vdW-DF-cx gives hexagonal MgB2 (uniaxially strained by -1.6% along [0001]) a density of states within about 0.2 eV of the Fermi level of 0.235 states/eV per atom, a mean Fermi velocity of 8.356 10⁵ m/s, an energy relative to the unstrained cell of 2.318 meV/atom and a uniaxial stress, positive in tension of -4.776 GPa.

DFT-r2SCAN gives NbTaCN in No. 156 a density of states within about 0.2 eV of the Fermi level of 0.472 states/eV per atom and a mean Fermi velocity of 4.144 10⁵ m/s.

DFT-PBE predicts that TaW2Nb in Pmmm (on the lattice of TaW2Mo) has a density of states within about 0.2 eV of the Fermi level of 0.669 states/eV per atom and a mean Fermi velocity of 6.854 10⁵ m/s.

DFT-PBE predicts that NbHfGe2Si2 in No. 5 has a density of states within about 0.2 eV of the Fermi level of 0.285 states/eV per atom.

DFT-r2SCAN predicts that Heusler AlCu2Zr has a density of states within about 0.2 eV of the Fermi level of 0.291 states/eV per atom, a mean Fermi velocity of 7.705 10⁵ m/s, a Drude plasma energy (mean over directions) of 5.477 eV and a resistivity times mean free path, ρλ (mean over directions) of 12.31 10⁻¹⁶ Ω m².

MS2 predicts that AlCu in No. 221 (at the lattice parameters of NiAl) has a density of states within about 0.2 eV of the Fermi level of 0.267 states/eV per atom and a mean Fermi velocity of 8.787 10⁵ m/s.

DFT (LDA) gives the (001) surface of CuNi in No. 12 (12.6 Å thick layer) a density of states within about 0.2 eV of the Fermi level of 1.153 states/eV per atom.

DFT-PBEsol gives D022 Al3Ti (under 1.5 GPa pressure) a density of states within about 0.2 eV of the Fermi level of 0.426 states/eV per atom, a mean Fermi velocity of 4.661 10⁵ m/s, a shear modulus (Hill average) of 95.32 GPa, a Young's modulus (Hill average) of 225.1 GPa, an elastic constant C11 of 209.9 GPa and an elastic constant C12 of 95.74 GPa. When Al3Ti (D0_22, I4/mmm) at ambient pressure is measured, the Young's modulus is 215.7 GPa. When Al3Ti (tI8, I4/mmm) at ambient pressure is measured, the shear modulus is 93 GPa (polycrystal, average of single-crystal constants). When Al3Ti (tetragonal, I4/mmm) at ambient pressure is measured, the C11 is 217.7 GPa (single crystal) and the C12 is 57.7 GPa (single crystal).